Computed values

Compound  Space group  Method  Remark  Direct-transition absorption onset at α = 1 × 10⁴ cm⁻¹ [eV]  Calculated optical absorption onset relative to E_g [eV]  Direct-transition absorption onset at α = 10 × 10⁴ cm⁻¹ [eV]  Linear absorption coefficient (direct transitions, 589 nm) [per μm]  Ideal solar cell efficiency for a 0.5 μm thick absorber with direct absorption only [%]
monoclinic C₁₀H₉ClCuN₂O₅  C2/m, monoclinic  r2SCAN+rVV10 shifted to the HSE06 gap  -  4.36  0.92  4.77  0.00  0.1
O3-lithium chromium oxide  -  r2SCAN+U shifted to the HSE06 gap  -  5.14  0.17  5.38  0.00  0.0
rhombohedral F8 K3 Tl3 Zn1  R-3m, rhombohedral  r2SCAN shifted to the HSE06 gap  -  4.73  0.02  4.76  0.00  0.0
diopside-type CaMgGe₂O₆  -  r2SCAN shifted to the HSE06 gap  -  4.76  0.20  5.85  0.00  0.0
orthorhombic F4 Fr1 Sc1  Cmcm, orthorhombic  r2SCAN shifted to the HSE06 gap  -  8.91  0.67  9.04  0.00  0.0
orthorhombic O11 P2 W2  Pnma, orthorhombic  r2SCAN shifted to the HSE06 gap  -  4.13  0.15  4.55  0.00  0.0
tetragonal silver tantalate  -  r2SCAN shifted to the HSE06 gap  -  3.20  0.02  3.66  0.00  2.7
Sr2H3Br  P-3m1  r2SCAN shifted to the HSE06 gap  -  3.57  0.54  3.89  0.00  1.8
tetragonal BaC2  I4/mmm  r2SCAN shifted to the HSE06 gap  -  3.55  0.68  4.67  0.00  0.9
monoclinic Ta₂O₅ (tantalum pentoxide)  C2, monoclinic  r2SCAN shifted to the HSE06 gap  -  4.43  0.53  4.52  0.00  0.0
orthorhombic SrSeO₄ (strontium selenate)  Cmce, orthorhombic  r2SCAN shifted to the HSE06 gap  -  6.61  0.70  7.12  0.00  0.0
SrHfO3  Imma  r2SCAN shifted to the HSE06 gap  -  5.95  0.31  6.33  0.00  0.0
monoclinic Br2 I1 Li1 Sr1  P2₁/m, monoclinic  r2SCAN+rVV10 shifted to the HSE06 gap  -  5.43  0.18  5.74  0.00  0.0
monoclinic double perovskite strontium cobalt tungstate  -  r2SCAN+U shifted to the HSE06 gap  -  3.65  0.30  4.10  0.00  0.7
Li3MnV(PO4)2F2  P-1  r2SCAN+U shifted to the HSE06 gap  -  2.75  0.00  3.02  0.00  6.4
trigonal Al3 Ge2 O14 Sb1 Sr3  P321, trigonal  r2SCAN shifted to the HSE06 gap  -  5.74  0.27  6.49  0.00  0.0
monoclinic Mn5 Ni1 O12  C2/m, monoclinic  r2SCAN+U+rVV10 shifted to the HSE06 gap  -  3.01  0.16  3.09  0.00  4.2
monoclinic O7 P2 Pb1 Zn1  P2₁/c, monoclinic  r2SCAN shifted to the HSE06 gap  -  6.09  0.25  6.45  0.00  0.0
orthorhombic Bi1 F11 Mo2  Ibam, orthorhombic  r2SCAN+U shifted to the HSE06 gap  -  3.72  0.86  5.04  0.00  1.5
monoclinic silicon pyrophosphate  -  r2SCAN shifted to the HSE06 gap  -  9.24  1.00  9.81  0.00  0.0
tetragonal F6 K1 Ni1 Rb2  I4/mmm, tetragonal  r2SCAN+U shifted to the HSE06 gap  -  3.11  0.14  4.86  0.00  1.4
Sr2PtCl8  C2/m  r2SCAN+rVV10 shifted to the HSE06 gap  -  3.36  0.40  3.66  0.00  1.9
orthorhombic Br1 O2 Sb1 Sr1  Cmcm, orthorhombic  r2SCAN shifted to the HSE06 gap  -  4.69  0.74  5.14  0.00  0.0
monoclinic Cs1 Nd1 O6 Se2  C2/c, monoclinic  r2SCAN shifted to the HSE06 gap  4f levels left out  5.58  0.14  5.64  0.00  0.0